DFT results

Dy2Si2As (P63/mmc) by PET-OMat, quasi-harmonic to first order (on a structure that the potential relaxed and DFT didn't) => average linear thermal expansion coefficient at 300 K (machine-learning potential) 13.4 10⁻⁶/K, mean linear thermal expansion coefficient from 300 to 1000 K predicted by a machine-learning potential 14.1 10⁻⁶/K, thermodynamic Grüneisen parameter at 300 K computed with a machine-learned interatomic potential 1.82, α_a(300 K) from a machine-learned interatomic potential 14.0 10⁻⁶/K, α_b (300 K, MLIP) 14.0 10⁻⁶/K, linear thermal expansion coefficient α_c at 300 K calculated with a machine learning interatomic potential 12.3 10⁻⁶/K
Pd4Zn2Si (P4/mmm) by a learned potential, on a structure that the potential relaxed and DFT didn't => volume after relaxation with a machine-learning interatomic potential instead of DFT 14.37 Å3/atom, MLIP formation energy (MLIP-relaxed structure, no DFT relaxation) -0.606 eV atom⁻¹, MLIP energy above competing phases (MLIP-relaxed structure, no DFT relaxation) 88 meV atom⁻¹
Sr2CaF6 (I4/mmm) by DFT-r2SCAN => mass density 3.98 g/cm^3, energy relative to the most stable decomposition products 14 meV atom⁻¹, atomisation energy per atom 5.44 eV atom⁻¹
Cs2BrClF2 (Cmmm) by DD-r2SCANH with spin-orbit coupling => offset of the lowest direct gap above the band gap computed with DD-r²SCANH 0.07 eV